DFT results

formula	space group	method	remark	result
Ti4AuAg	P4/mmm	AM05	-	unit cell volume (6 atoms) 99.45 Å³; volume per atom 16.58 Å³
hexagonal FeNbGe	P-62m	r²SCAN	-	volume of the conventional unit cell (9 atoms) 131.8 Å³
orthorhombic TaCu3Se2S2	Cmm2	GGA-PBE	-	unit cell volume (16 atoms) 359.6 Å³
tetragonal CrTa2Ti	P4/mmm	r²SCAN	-	unit cell volume (Z = 1) 64.42 Å³
Ni15Ti4O24	P-3m1	r2SCAN+U	-	volume of the unit cell (43 atoms) 433.9 Å³
cubic AlPt4Ba	F-43m	r²SCAN	-	unit cell volume (24 atoms) 460.9 Å³
rhombohedral RhAgS2	R3m	GGA-PBEsol	-	volume of the unit cell (hexagonal axes) 211.2 Å³; number of atoms in the cell 12; volume per atom 17.60 Å³
tetragonal Bi2NiCoCe	P4/nmm	r²SCAN	doubtful	unit cell volume 214.8 Å³; number of atoms in the cell 10; volume per atom 21.48 Å³
rhombohedral ScY3O6	R-3	r²SCAN	-	cell volume V (hexagonal axes, Z = 6) 846.0 Å³
orthorhombic InZr3Sc	Cmcm	r²SCAN	-	volume of the conventional unit cell (20 atoms) 459.2 Å³
Hf2NbSb	P4/mmm	HSE	-	volume of the conventional unit cell (Z = 1) 82.36 Å³; volume per atom 20.59 Å³
orthorhombic NbTiZrN3	Imm2	MACE-MPA-0 (machine-learned potential)	-	cell volume (Z = 2) 131.9 Å³; volume per atom 10.99 Å³
W3RuCN	C2	GGA-PBEsol	doubtful: it relaxed to a cell whose proportions differ from the given one's by over 8%	unit cell volume (Z = 2) 142.3 Å³; volume per atom 11.86 Å³
monoclinic Fe2Te	C2/m	r²SCAN	doubtful	volume of the unit cell (Z = 8) 432.2 Å³; volume per atom 18.01 Å³
hexagonal Ni5Pr	P6/mmm	GGA-PBE	-	unit cell volume (6 atoms) 85.68 Å³; volume per atom 14.28 Å³
rhombohedral GaAuNiLa	R3m	HSE	-	conventional cell volume (hexagonal axes) 246.3 Å³; number of formula units Z 3
trigonal Sn7Sc6Cl32	P-3	r2SCAN+rVV10	-	unit cell volume 1259 Å³; number of atoms in the cell 45; volume per atom 27.97 Å³
Mn2Ge4SeTe5	C2/m	GGA-PBEsol	not the ground state	conventional cell volume 572.4 Å³; number of formula units Z 2
PdInSn	F-43m	rev-vdW-DF2	-	unit cell volume 269.1 Å³; number of atoms in the cell 12
trigonal Ta6Ag2N5	P-3m1	LDA	-	cell volume (13 atoms) 154.8 Å³; volume per atom 11.91 Å³
CaScAg2Pb2	P-3m1	PET-OMat-S (machine-learned potential)	-	conventional cell volume (6 atoms) 149.1 Å³
L10 CuNi	P4/mmm	r²SCAN	-	cell volume V (2 atoms) 21.70 Å³
tetragonal Ga4InPt3Ca2	P-4m2	r²SCAN	-	unit cell volume (10 atoms) 195.7 Å³
tetragonal Pd2RhTi	P4/mmm	r²SCAN	-	unit cell volume 57.84 Å³; number of formula units Z 1; volume per atom 14.46 Å³